Computed values

1. WRu8 [I4/mmm, No. 139]: PBEsol+DMFT Sommerfeld constant 26.973 mJ/(mol K²)
2. Rb2AlNp3O12 [R-3m, No. 166]: DFT-r2SCAN energy above the convex hull 57 meV atom⁻¹, atomization energy per atom 5.73 eV/atom, density of states at the Fermi energy 0.71 per eV per atom, bare electronic specific heat coefficient γ 30.2 mJ/(mol K²), density ρ 6.15 g/cm^3, ΔH_f (incl. SOC) -2.881 eV/atom
3. matlockite-type BiOI: r2SCAN+rVV10 C_V at 50 K 32.1 J/(mol K), C_V at 100 K 48.3 J/(mol K), C_V at 200 K 63.0 J/(mol K), C_V at 298 K 68.7 J/(mol K), C_V at 600 K 73.2 J/(mol K), C_V at 1000 K 74.1 J/(mol K)
4. YPtCuSn2 [I-4m2, No. 119]: DFT-r2SCAN energy above the convex hull 176 meV atom⁻¹, atomization energy per atom 4.58 eV/atom, density of states at the Fermi energy 0.35 per eV per atom, bare electronic specific heat coefficient γ 4.15 mJ/(mol K²), density ρ 9.12 g/cm^3, ΔH_f (incl. SOC) -0.520 eV/atom
5. Ca4Ag5Sn3 [Cm, No. 8]: DFT-r2SCAN energy above the convex hull 14 meV atom⁻¹, atomization energy per atom 3.19 eV/atom, density of states at the Fermi energy 0.31 per eV per atom, bare electronic specific heat coefficient γ 8.8 mJ/(mol K²), density ρ 6.00 g/cm^3, ΔH_f (incl. SOC) -0.483 eV/atom
6. ScMnPd14 [P4/mmm, No. 123]: DFT-r2SCAN energy above the convex hull 15 meV atom⁻¹, atomization energy per atom 4.36 eV/atom, density of states at the Fermi energy 1.01 per eV per atom, bare electronic specific heat coefficient γ 37.9 mJ/(mol K²), density ρ 10.92 g/cm^3
7. Pd2NiSi [Cmcm, No. 63]: DFT-r2SCAN energy above the convex hull 111 meV atom⁻¹, atomization energy per atom 4.82 eV/atom, density of states at the Fermi energy 0.41 per eV per atom, bare electronic specific heat coefficient γ 3.84 mJ/(mol K²), density ρ 9.51 g/cm^3
8. CoCN2 [P6_3/mmc, No. 194]: DFT-r2SCAN C_V at 50 K 7.6 J/(mol K), C_V at 100 K 27.6 J/(mol K), C_V at 200 K 54.0 J/(mol K), C_V at 298 K 66.8 J/(mol K), C_V at 600 K 83.6 J/(mol K), C_V at 1000 K 91.6 J/(mol K)